rhombohedral Cs₂Ca(TeO₃)₂ in R-3m
functional: r2SCAN
theoretical electronic band gap: 4.15 eV

rhombohedral Ca₃UO₆ in R-3, neutral hydrogen interstitial, 40 atoms per supercell
functional: PBEsol
theoretical largest spacing between adjacent energy levels near the Fermi level: 2.340 eV
theoretical gap between the highest occupied and lowest unoccupied levels: 0.000 eV

trigonal Pd₂Te₃ in P-3m1, (10-10) surface plane, film thickness 3.5 Å
functional: HSE06
remark: doubtful: it includes the strain energy of another functional's geometry
specific surface energy: 0.14 J m⁻²

rhombohedral YSc₂MgIn₄ in R-3m
functional: r2SCAN
450 nm reflectance: 58 %
550 nm reflectance: 58 %
633 nm reflectance: 58 %
650 nm reflectance: 58 %

tetragonal Sc₂Al₂Ge₂C in I4/mmm
functional: r2SCAN
remark: metallic, and in good metals electrons carry most of the heat
bulk modulus divided by modulus of rigidity: 1.52
longitudinal acoustic velocity: 6.75 km s⁻¹
v_t: 4.00 km s⁻¹
Debye velocity: 4.43 km s⁻¹
Debye temperature (Θ_D): 522 K
amorphous limit of the lattice thermal conductivity: 1.3 W/(m K)

tetragonal AgInGeSe₄ in I-4
functional: strained cells' levels (r2SCAN, without spin-orbit coupling)
electron deformation potential: 2.4 eV

I4₁md NbAs(001)/Fd-3m Ge(111)
functional: r2SCAN+rVV10
shortest interatomic distance across the interface: 2.63 angstrom

orthorhombic AcRu₂Ge₂ in Fddd, (110) surface plane
functional: r2SCAN
vacuum work function: 3.74 eV

film of Tc on amorphous Al₂O₃
functional: r2SCAN
remark: a learned potential made the glass
workfunction of the detached gate metal: 4.18 eV
unrelaxed work of separation: 2.15 J m⁻²

monoclinic SbTeI in C2/m
functional: r2SCAN+rVV10
modulus of rigidity (G): 10.1 GPa
Young's modulus E: 26.0 GPa
Poisson's ratio ν: 0.29
calculated density: 5.83 g/cm³
bulk modulus −V(∂P/∂V): 19.6 GPa
A^U: 0.92
experiment: SbTeI (Pnma): density = 5.96 g/cm³ (298 K, X-ray)

tetragonal Ti₂Mn₂Co₂AlGe in P-4m2
functional: r2SCAN
remark: doubtful
C44: 93.88 GPa
maximum spin magnetic moment on a single atom: 3.325 μB

orthorhombic CrTaO₅ in Pnma
functional: r2SCAN+U
net spin moment: 0.14 Bohr magnetons per atom

monoclinic KCrP₂S₇ in C2
functional: r2SCAN
specific heat c_v at 298 K: 0.620 J/g·K

B2 RhZn
functional: r2SCAN
ħω_max: 32 meV

monoclinic MnCo₃P₄ in Pm
functional: HSE06
theoretical electronic band gap: 0.00 eV

R-3m Sb₂Te₃(0001)/Pbam Ca₂SnO₄(010)
functional: r2SCAN+rVV10
W_sep: 0.46 J m⁻²
shortest interatomic distance across the interface: 2.16 angstrom
dipole potential step across the interface: 1.04 eV

hexagonal SmMgPt in P-62m
functional: r2SCAN
Sm 5d orbital occupancy per atom: 2.3
samarium 5d band centre (filled states only, Fermi level at zero): -2.48 eV
Pt 5d orbital occupancy per atom: 9.2
platinum 5d band centre (filled states only, Fermi level at zero): -3.52 eV

LiAlGe in F-43m, Mg on Al's site
functional: HSE06
(0/-) CTL above the VBM: 0.02 eV
(0/-) CTL below the CBM: 0.40 eV

CaSbO2Cl in P21/m, -2% biaxial strain in the (001) plane
functional: HSE06
theoretical electronic band gap: 4.36 eV

tetragonal NbZn₂Mg in P4/mmm, cell parameters taken from NbZn₂Al
functional: r2SCAN
ρ_ab (phonon-limited, 300 K): 12.84 uOhm cm
phonon-induced electrical resistivity in the c direction at 300 K: 13.74 uOhm cm
electron-phonon interaction constant lambda: 0.188
electron mean free path at 300 K: 13.41 nm

triclinic La₂CuSiN₄ in P1
functional: r2SCAN
largest local moment: 0.15 μB
saturation magnetization: 0.00 T
abs((N_↑ − N_↓)/(N_↑ + N_↓)) at E_F: 25 %
E(lowest non-FM order) − E(FM): -46 meV per magnetic atom

IrGa on Ge(001)
functional: r2SCAN
interfacial energy: 0.63 J m⁻²

hexagonal Sr₂Au₃In₆ in P-62m
functional: r2SCAN
N(E_F): 0.33 per eV per atom

tetragonal Ag₅ZnF₈ in I-4
functional: r2SCAN shifted to the HSE06 gap
theoretical onset–gap separation (E_onset − E_gap): 0.21 eV
photon energy at which the direct absorption coefficient reaches 10 μm⁻¹: 1.99 eV
coefficient of direct absorption for 589 nm light: 39 per μm
maximum theoretical PV efficiency for a 0.5-micrometer-thick absorber (direct absorption only): 21.0 %

tetragonal EuLuPd₂ in P4/mmm
functional: r2SCAN
local magnetic moment on Eu: 6.85 μB

orthorhombic HfZr₂As₃ in Immm
functional: r2SCAN
N(E_F): 0.46 per eV per atom

orthorhombic CsCuO in Cmcm
functional: r2SCAN+rVV10
modulus of rigidity (G): 7.7 GPa
Young's modulus E: 21.0 GPa
Poisson's ratio ν: 0.35
calculated density: 4.67 g/cm³
bulk modulus −V(∂P/∂V): 21.9 GPa
A^U: 1.8

SrSnNbN3 in P21/m
functional: r2SCAN
heat of formation: -0.74 eV atom⁻¹

AgFeF4 in Pmna
functional: r2SCAN+U
Neel temperature: 112 K
molecular-field ordering temperature: 277 K
θ_CW: -289 K
spin-wave bandwidth: 28 meV
maximum spin-wave velocity: 12 km s⁻¹

monoclinic K₂Rh₂NpSe₆ in C2/m
functional: r2SCAN+rVV10 shifted to the HSE06 gap
n(589 nm) nearly ⊥ ab: 2.94
n(589 nm) at 3° from the a axis: 3.97
n (E ∥ b, λ = 589 nm): 4.15

Cs2Ag2UTe4 in C2/m
functional: r2SCAN+rVV10
effective electron mass in the a direction: 1.6 m_0
electron mass parallel to the b-axis: 3.9 m_0
conduction-band effective mass normal to the (001) plane: 11 m_0

Ba2TeSe2 in I4/mmm, interstitial H
functional: r2SCAN+rVV10 with HSE06 band edges
(+/0) CTL above the VBM: 1.11 eV
(+/0) CTL below the CBM: 0.86 eV